Calculated properties

Compound  Symmetry  Theory  Volume of the conventional unit cell (Z = 2) [Å³]
K2Hg3Ge2S8  C2  PBE  839.6